First-principles data

Formula & Method & Remark & Phonon entropy at room temperature [k_B per atom] & Zero-point energy [meV/atom] \\
\hline
amorphous Si36H35N29 at 2.274 g/cm³ & r2SCAN+rVV10 & a learned potential made the glass & 1.174 & 147 \\
a-Si0.473C0.231N0.297:H (9 at.% H, mass density 2.429 g cm⁻³) & r2SCAN+rVV10 & a learned potential made the glass & 1.25 & 115 \\
amorphous hafnium-titanium-oxygen (16.7 at.% Hf, 16.7 at.% Ti and 66.7 at.% O) & r2SCAN+rVV10 & a learned potential made the glass & 2.21 & 71.8 \\
a-SiO2-CaO (44.6 mol% CaO, balance SiO2) & r2SCAN+rVV10 & a learned potential made the glass & 2.06 & 87.0 \\
amorphous La27Te73 oxide & r2SCAN+rVV10 & a learned potential made the glass & 3.05 & 58.7 \\
a-Hf-Al-Si-O-N (cation ratio Hf:Al:Si = 56:35:9, N/(N+O) = 0.3) & r2SCAN+rVV10 & a learned potential made the glass & 2.09 & 79.0 \\
a-Ta0.44Si0.37Hf0.19Ox & r2SCAN+rVV10 & a learned potential made the glass & 2.21 & 82.3 \\
a-B0.708N0.292:H (28 at.% H, mass density 2.017 g cm⁻³) & r2SCAN+rVV10 & a learned potential made the glass & 0.711 & 180 \\
amorphous Zr68Si32 & DFT (r2SCAN) & a learned potential made the glass & 3.80 & 35.3 \\
amorphous Si83Al17 oxide & r2SCAN+rVV10 & a learned potential made the glass & 1.70 & 103 \\
amorphous silicon-carbon-nitrogen (23 at.% Si, 59 at.% C and 18 at.% N, mass density 2.581 g cm⁻³) & r2SCAN+rVV10 & a learned potential made the glass & 0.978 & 132 \\
amorphous Ti30Mg28Zr23N19 & DFT (r2SCAN) & a learned potential made the glass; some cells are partly ordered & 3.21 & 46.1 \\
amorphous Ge55Si45 oxide & r2SCAN+rVV10 & a learned potential made the glass; the cells have voids & 2.06 & 90.7 \\
a-In-Ga-O (cation ratio In:Ga = 62:38) & r2SCAN+rVV10 & a learned potential made the glass & 2.57 & 64.0 \\
a-Si0.47Na0.28B0.25Ox & r2SCAN+rVV10 & a learned potential made the glass & 1.96 & 100 \\
a-Si-Zr-Hf-Al-O-N (cation ratio Si:Zr:Hf:Al = 30:27:24:19, N/(N+O) = 0.31) & r2SCAN+rVV10 & a learned potential made the glass & 1.96 & 84.1 \\
amorphous boron-carbon (40 at.% B and 60 at.% C, mass density 2.356 g cm⁻³) & r2SCAN+rVV10 & a learned potential made the glass & 0.789 & 140 \\
a-Si0.071C0.929:H (16 at.% H, mass density 2.163 g cm⁻³) & r2SCAN+rVV10 & a learned potential made the glass & 0.738 & 178 \\
amorphous In85Sn8Al7 oxide & r2SCAN+rVV10 & a learned potential made the glass & 2.60 & 62.5 \\
a-Si0.5Mg0.27Al0.23Ox & r2SCAN+rVV10 & a learned potential made the glass & 1.73 & 94.8 \\
Co–Mo–P metallic glass (69 at.% Co, 7 at.% Mo and 24 at.% P) & DFT (r2SCAN) & a learned potential made the glass & 3.27 & 42.4 \\
a-Al0.39Hf0.37Zr0.24Ox & r2SCAN+rVV10 & a learned potential made the glass & 2.09 & 75.8 \\
a-Ta0.71Ge0.05Te0.24Ox & r2SCAN+rVV10 & a learned potential made the glass & 2.50 & 70.3 \\
Co–Cr–Zr metallic glass (61 at.% Co, 26 at.% Cr and 13 at.% Zr) & DFT (r2SCAN) & a learned potential made the glass & 3.75 & 34.2 \\